amorphous Si-doped Al2O3 (20 cation % Si) / r2SCAN+rVV10 (remark: a learned potential made the glass) / Cahill-Pohl minimum thermal conductivity at 300 K 1.4 W m⁻¹ K⁻¹ / Cahill-Pohl minimum thermal conductivity at high temperature 1.7 W m⁻¹ K⁻¹ / longitudinal speed of sound 7.44 km s⁻¹ / transverse speed of sound 4.11 km s⁻¹
amorphous germanium-antimony-tellurium (32 at.% Ge, 15 at.% Sb and 53 at.% Te) / r2SCAN+rVV10 (remark: a learned potential made the glass; its conductivities tend to be high) / Cahill-Pohl minimum thermal conductivity at 300 K 0.27 W m⁻¹ K⁻¹ / Cahill-Pohl minimum thermal conductivity at high temperature 0.28 W m⁻¹ K⁻¹ / longitudinal speed of sound 2.41 km s⁻¹ / transverse speed of sound 1.32 km s⁻¹